DFT results

Calculations on InAl2Sb2As (P3m1, no. 156) with MS2 yield a volume of the unit cell of 172.8 Å³ and a number of atoms in the cell of 6.